Q: What does PET-OMAD-S (machine-learned potential) give for orthorhombic Sn<sub>6</sub>CuLa<sub>2</sub> in Amm2, no. 38?
A: The E<sub>form</sub> is -0.51 eV atom⁻¹.

Task: estimate the r²SCAN+rVV10 result for tetragonal GaIn<sub>2</sub>F<sub>5</sub> in I4mm, no. 107.
Answer: E<sub>hull</sub> 122 meV/atom, E<sub>coh</sub> 3.89 eV atom⁻¹ and mass density 4.33 g/cm^3

Q: What does r²SCAN+U give for scheelite-type UGeO<sub>4</sub>?
A: The 4p orbital population per Ge atom (occupied states) is 0.9, the Ge 4p-band center vs. VBM (occupied states) is -5.81 eV, the 2p orbital population per O atom (occupied states) is 4.9 and the O 2p-band center vs. VBM (occupied states) is -4.00 eV.

Q: What does optB88-vdW give for WMo2S2Se4 in Cm (-1.2% uniaxial strain along [010])?
A: The volume per atom is 20.2 Å³ per atom.

Q: What does r²SCAN give for tetragonal InAuBa<sub>2</sub>O<sub>4</sub> in P4/mmm, no. 123?
A: The E<sub>form</sub> is -2.10 eV atom⁻¹.

Task: estimate the r²SCAN+U result for monoclinic V<sub>4</sub>MnK<sub>2</sub>O<sub>12</sub> in P2<sub>1</sub>/c, no. 14.
Answer: conduction-band density-of-states effective mass 2.7 mₑ, N<sub>c</sub> at room temperature 1.1e+20 cm^-3, energy separation to the next conduction band of the same spin 0.00 eV, separation between E<sub>c</sub>↑ and E<sub>c</sub>↓ 0.13 eV, effective mass (holes) 4.1 mₑ and hole density-of-states effective mass 3.1 mₑ

Q: What does r²SCAN shifted to the HSE06 gap give for CuSn(BO3)2 in P-1?
A: The static index of refraction (electronic only) is 1.80, the ion-clamped dielectric constant is 3.24, the 589 nm refractive index is 1.83, the birefringence in the long-wavelength limit is 0.138, the refractive-index anisotropy at 589 nm is 0.152 and the Abbe value is 46.

Q: What does r²SCAN give for Hf2TiN2 in Immm?
A: The total magnetic moment per atom is 0.00 Bohr magnetons per atom.

Task: estimate the r²SCAN result for orthorhombic BaB<sub>2</sub>S<sub>4</sub> in Cccm, no. 66.
Answer: E<sub>hull</sub> 30 meV/atom, E<sub>coh</sub> 4.87 eV atom⁻¹ and mass density 3.16 g/cm^3

Q: What does r²SCAN give for orthorhombic OsOF<sub>3</sub> in P2<sub>1</sub>2<sub>1</sub>2<sub>1</sub>, no. 19?
A: The 44 component of the elastic stiffness tensor in Voigt notation is 48.1 GPa, the 55 component of the elastic stiffness tensor in Voigt notation is 55.5 GPa and the 66 component of the elastic stiffness tensor in Voigt notation is 34.2 GPa.

Task: estimate the r²SCAN result for tetragonal GaAuPt<sub>6</sub> in P4/mmm, no. 123.
Answer: computed bandgap energy 0.00 eV

Q: What does r²SCAN give for rhombohedral ordered Cd<sub>0.8</sub>Zn<sub>0.2</sub>S in R3m, no. 160 (at a temperature of 300 K)?
A: The phononic part of the thermal conductivity is 7.3 W m-1 K-1, the isotope-pure lattice thermal conductivity (LTC) is 7.5 W m-1 K-1, the polycrystalline lattice thermal conductivity (100 nm grain size) is 3.7 W m-1 K-1, the lattice heat diffusivity is 4.6 mm²/s, the volumetric heat capacity at constant volume is 1.58 MJ/(m³ K) and the specific-heat-weighted anharmonic phonon linewidth in percent of frequency is 1.6.

Q: What does r²SCAN give for orthorhombic Co<sub>6</sub>Y<sub>3</sub>Ge<sub>5</sub> in Pmmn, no. 59?
A: The E<sub>form</sub> is -0.48 eV atom⁻¹.

Q: What does HSE06 give for the (120) surface of PtSnS in Pca21 (ending in Pt over Sn2S2, from the bulk band edges)?
A: The surface ionization potential (IP) is 5.55 eV.

Task: estimate the r²SCAN+U result for monoclinic FeAsO<sub>4</sub> (at a temperature of 600 K).
Answer: median free path of the heat carriers 12 nm, median velocity of the phonons responsible for heat conduction 2.8 km/s and median lifetime of heat-carrying phonons 3.6 ps

Task: estimate the r²SCAN result for orthorhombic Al<sub>6</sub>PdIr<sub>5</sub> in Cmmm, no. 65.
Answer: ratio of absorption cross-section to particle volume for a small sphere suspended in water at wavelengths of 400 to 700 nm 18 μm²/μm³ and ratio of absorption cross-section to particle volume for a small sphere suspended in water at wavelengths of 700 to 1350 nm 6.8 μm²/μm³